DFT-PBE predicts that Pt<sub>2</sub>Ga<sub>3</sub> (P-3m1, #164) has an electronic density of states near the Fermi level (within about 0.2 eV) of 0.231 states/eV per atom.
DFT-r2SCAN gives BaNd<sub>2</sub>ZnO<sub>5</sub> (I4/mcm, #140) an E<sub>form</sub> of -3.04 eV/atom.
G₀W₀@r2SCAN (with r2SCAN's spin-orbit coupling added) gives Li<sub>4</sub>Pt<sub>3</sub>O<sub>8</sub> (R-3m, #166) a theoretical lowest direct G₀W₀ quasiparticle gap including SOC of 3.39 eV and a theoretical ΔE<sub>g</sub> (direct minus fundamental, SOC-corrected G0W0) of 0.00 eV.
DFT-PBE predicts that GdSF (P4/nmm, #129) has a mass per unit volume of 6.75 g cm⁻³, a ΔE vs. competing phases of -19 meV atom⁻¹ and an atomisation energy per atom of 5.62 eV/atom. Experiment gives it a density of 6.85 g/cm³ (tetragonal PbFCl type, X-ray density).
DFT-r2SCAN predicts that Li2RbSb (Pmmn) has a mass per unit volume of 3.09 g cm⁻³, a ΔE vs. competing phases of -23 meV atom⁻¹ and an atomisation energy per atom of 2.31 eV/atom.
DFT-PBE predicts that Gd<sub>2</sub>MgZn (P4/mmm, #123) has a mass per unit volume of 6.51 g cm⁻³, an atomisation energy per atom of 2.72 eV/atom and a total DOS at the Fermi energy of 1.09 per eV per atom.
DFT-HSE06 gives KBSe<sub>3</sub> (Cc, #9) a theoretical band gap of 2.33 eV.
DFT-r2SCAN predicts that La<sub>6</sub>PbBiO<sub>2</sub> (Fm-3m, #225) has a mass per unit volume of 8.13 g cm⁻³, a ΔE vs. competing phases of 69 meV atom⁻¹, an atomisation energy per atom of 5.08 eV/atom and a total DOS at the Fermi energy of 1.05 per eV per atom.
DFT-PBE predicts that rock-salt TiN (Fm-3m) has a theoretical band gap of 0.00 eV. Experimentally, TiN (Fm-3m) has a band gap of 0 eV (rock-salt (B1), a metal, no gap).
PBE-D3(BJ) gives SiO<sub>2</sub> with the TON framework (T = 296 K, p = 1 bar) a ΔE vs. quartz of 7.45 kJ/mol per T.
r2SCAN+U predicts that Sr<sub>2</sub>CoMnO<sub>6</sub> (I4/mmm, #139) has an E<sub>form</sub> of -2.19 eV/atom.
DFT-PBEsol predicts that ZnTlGaO<sub>4</sub> (R3m, #160) ((10-10)-plane biaxial strain: +2.25%) has a lattice parameter c of 26.56 Å, a mass per unit volume of 7.658 g cm⁻³, an average nearest-neighbour interatomic distance of 2.010 Å, a minimum first-shell distance around Ga of 1.936 Å, a maximum first-shell Ga–neighbour separation r<sub>max</sub> of 1.987 Å and a strain along the (10-10) plane normal of -2.584 %.
r2SCAN+rVV10 predicts that Co2O3 (R-3c) has a mass per unit volume of 6.59 g cm⁻³, a ΔE vs. competing phases of -50 meV atom⁻¹ and an atomisation energy per atom of 5.09 eV/atom. Experiment gives Co2O3 (phase not stated) a density of 5.18 g/cm³ (288 to 298 K).
DFT-PBEsol predicts that Cs<sub>3</sub>Sb<sub>2</sub>Br<sub>9</sub> (P-3m1, #164) has a relative permittivity ε<sub>r</sub> (electronic contribution, averaged over directions) of 4.613 and a direction-averaged n(0) of 2.148.
r2SCAN+rVV10 gives cubic perovskite CsCaBr<sub>3</sub> (Pm-3m, #221) a volume per atom of 36.2 Å^3/atom.
r2SCAN+rVV10 gives MnNiSbSe (P3m1, #156) a highest magnetic moment on any atom of 3.92 μ_B, a spontaneous magnetization of 0.00 T, a Fermi-level spin polarization magnitude of 0.0 % and an energetic preference for ferromagnetism over the lowest-lying alternative ordering of -23 meV per magnetic atom.
DFT-r2SCAN predicts that HfFe<sub>6</sub>Be<sub>6</sub> (C2/m, #12) has an E<sub>form</sub> of -0.11 eV/atom.
DFT-r2SCAN predicts that Ca<sub>2</sub>CrO<sub>3</sub> (Immm, #71) has a mass per unit volume of 3.92 g cm⁻³ and an atomisation energy per atom of 5.48 eV/atom.
linear response in PBEsol gives LuPdCd (P-62m) a λ<sub>ep</sub> of 0.52.
DFT-r2SCAN predicts that TiMoAs2 (Pmc21) has a mass per unit volume of 7.30 g cm⁻³, a ΔE vs. competing phases of 25 meV atom⁻¹, an atomisation energy per atom of 4.67 eV/atom and a total DOS at the Fermi energy of 0.36 per eV per atom.
r2SCAN+rVV10 gives CaInSn<sub>3</sub>Sb<sub>3</sub> (Pm-3m, #221) an E<sub>form</sub> of -0.14 eV/atom.
DFT-r2SCAN predicts that CaCuN (P6<sub>3</sub>/mmc, #194) has a volume per atom of 13.2 Å^3/atom.
DFT-PBE predicts that I (P4<sub>1</sub>2<sub>1</sub>2, #92) has a mass per unit volume of 4.38 g cm⁻³, a ΔE vs. competing phases of 13 meV atom⁻¹ and an atomisation energy per atom of 1.31 eV/atom. When I (orthorhombic, Cmce) is measured, the cohesive energy is 1.105 eV per atom (standard enthalpy of atomisation). When I2 (orthorhombic, Cmce) is measured, the density is 4.93 g/cm³ (293 K).
DFT-HSE06 predicts that LiSmS<sub>2</sub> (P6<sub>3</sub>mc, #186) (remark: 4f levels left out) has a theoretical E<sub>g</sub> (direct) of 3.27 eV.